First-principles data

r2SCAN predicts that Ca8InN4 (I4/m) has a mean Bader basin volume (Ca) of 15.9 Å³, a mean Bader basin volume (In) of 61.5 Å³ and a mean Bader basin volume (N) of 22.7 Å³.

MACE-MPA-0 (machine-learned potential) gives Ge replacing Sn in Sc<sub>4</sub>Au<sub>3</sub>Sn (R-3m, #166) (substitution level 1/4) a substitution energy of -0.3 eV.

HSE06 gives K4LiPa3Te8 (R-3m) a calculated band gap of 0.0 eV.

r2SCAN gives BaPb2IF5 (P4/nmm) a quadrupole coupling size (I) of 11.2 MHz and a highest NQR line (I) of 3.36 MHz.

r2SCAN+U gives Mg<sub>7</sub>FeSi<sub>4</sub>O<sub>16</sub> (P-1, #2) (evaluated at temperature T = 600 K) a cubic forces at classical thermal displacements percent of harmonic of 20, a four phonon percent of heat carrying phonons scattering of 9 and a tunnelling percent of conductivity of 21.

r2SCAN predicts that YIr2GeSi (P4/nmm) has a field gradient Vzz (Si) of -2.50 ×10²¹ V/m² and a field gradient's asymmetry (Si) of 0.00.

r2SCAN predicts that AgAuSb (F-43m, #216) has an interband ε2 (3 eV) of 20 and an interband ε2 (5 eV) of 5.4.

r2SCAN predicts that Ni<sub>3</sub>Pt<sub>3</sub>Al<sub>2</sub> (Pmmm, #47) has a reflectance (450 nm) of 61 %, a reflectance (550 nm) of 65 %, a reflectance (633 nm) of 63 % and a reflectance (650 nm) of 64 %.

r2SCAN gives LaCuTeS (P2<sub>1</sub>/c, #14) an energy above hull of 0.0 meV/atom, a cohesive energy of 4.77 eV/atom, a density of 6.33 g/cm³ and a formation energy with spin-orbit coupling of -1.499 eV/atom.

r2SCAN with HSE06 band edges predicts that N replacing O in Y<sub>3</sub>TaO<sub>7</sub> (C222<sub>1</sub>, #20) (Wyckoff site 4b, x = 0, y = 0.43, z = 0.25, growth conditions minimizing the defect formation energy) has a formation energy with Fermi level at valence band top (charge +3) of -0.78 eV, a formation energy with Fermi level at valence band top (charge +2) of -0.18 eV, a formation energy with Fermi level at valence band top (charge 0) of 2.27 eV and a formation energy with Fermi level at valence band top (charge -1) of 3.26 eV.

LDA (VWN) gives BaPtSn3 (I4mm) a density of states within about 0.2 eV of the Fermi level of 0.357 states/eV per atom.

r2SCAN predicts that CuNiCrS4 (I222) has a density of states within about 0.4 eV of the Fermi level of 0.554 states/eV per atom.

r2SCAN gives Sm5Ir3 (P4/ncc) a Fermi velocity of 1.88 10⁵ m/s.

HSE06 gives Na2VCl6 (P21/c) a calculated least direct gap of 2.53 eV.

r2SCAN+rVV10 shifted to the HSE06 gap gives GaGeBr (Cmcm) a calculated onset above band gap of 0.03 eV, an onset of direct absorption at 10 per μm of 2.04 eV and an efficiency of an ideal solar cell 0.5 μm thick by direct absorption of 28.8 %.

HSE06 predicts that Cu<sub>2</sub>BeO<sub>3</sub> (I-4m2, #119) has a net moment of 0.0 μB per atom.

r2SCAN predicts that Ni<sub>6</sub>Ge<sub>2</sub>Sb (P-62m, #189) has a nearest neighbours (Ni–Ge) of 2.31 Å and a nearest neighbours (Ni–Sb) of 2.52 Å.

r2SCAN+U gives CaCuIrO<sub>5</sub> (P-1, #2) an energy above hull of 41 meV/atom, a density of 6.59 g/cm³ and a formation energy with spin-orbit coupling of -1.474 eV/atom.

r2SCAN and HSE06 gives Y4CrOS6 (Pmn21) (remark: has imaginary modes) an electronic permittivity of 6.58, a refractive index of 2.57, a birefringence of 0.059, a reflectance below the gap of 0.193, an electronic polarisability of 36.2 Å³ per formula unit and a highest polar longitudinal frequency of 472 cm-1.

r2SCAN gives ordered WGe<sub>0.5</sub>Si<sub>0.5</sub> (Fm-3m, #225) an energy of formation of 0.4 eV per atom.

PBEsol+DMFT at 600 K predicts that MnMo<sub>2</sub>O<sub>4</sub> (Ima2, #46) (double counting: following, bands: pbesol, kelvin: 600) has a magnetic ions' share of the states at the poorer edge of the gap by DMFT, taken as 0 if there is no gap or a wide band sets it of 0.00 %.

LDA gives Hf<sub>2</sub>Mo (I4/mmm, #139) (in the Ti<sub>2</sub>Mo lattice) a density of states within about 0.2 eV of the Fermi level of 1.262 states/eV per atom and a mean Fermi velocity of 4.091 10⁵ m/s.

r2SCAN predicts that ScSe2 (C2/m) has a mean phonon frequency (Sc) of 194 cm-1 and a mean phonon frequency (Se) of 138 cm-1.

r2SCAN predicts that Ti<sub>3</sub>Se<sub>4</sub> (P6<sub>3</sub>/m, #176) has a shear modulus of 41 GPa and a Young's modulus of 99 GPa.

r2SCAN+rVV10 gives Rb3Ag2HgCl9 (P-3m1) a reflectance (450 nm) of 4 %, a reflectance (550 nm) of 2 %, a reflectance (633 nm) of 5 % and a reflectance (650 nm) of 9 %.

r2SCAN gives ScMn<sub>2</sub>CP (Cmcm, #63) a colour CIELAB (L*) of 75, a colour CIELAB (a*) of 4, a colour CIELAB (b*) of 4 and a colour CIELAB (C*) of 5.

r2SCAN gives Sc<sub>8</sub>PtZn<sub>2</sub> (C2/m, #12) an elastic constant (C44) of 50.5 GPa, an elastic constant (C55) of 8.3 GPa, an elastic constant (C66) of 45.5 GPa, an elastic constant (C15) of -6.6 GPa, an elastic constant (C25) of 0.4 GPa and an elastic constant (C35) of -0.5 GPa.

r2SCAN predicts that Cu<sub>5</sub>Ge<sub>2</sub> (R3m, #160) has a wavelength (dip in reflectance) of 560 nm and a reflectance (dip in reflectance) of 31 %.

r2SCAN gives K<sub>2</sub>PuSi<sub>2</sub>O<sub>6</sub> (R-3m, #166) a hole mass (in the ab plane) of 2.4 m_e and a hole mass (along c) of 1.7 m_e.

r2SCAN+rVV10 predicts that C<sub>7</sub>H<sub>9</sub>NO<sub>2</sub>S (P1, #1) has a calculated least direct gap of 4.31 eV.

PBEsol predicts that CaPdBN (P4/nmm, #129) ((110) in-plane biaxial strain of +3%) has a mean in-plane stress, positive in tension of 8.100 GPa.

r2SCAN+U+rVV10 predicts that TlAgMnCl<sub>6</sub> (P312, #149) has an energy above hull of 31 meV/atom, a density of 4.50 g/cm³ and a formation energy with spin-orbit coupling of -1.020 eV/atom.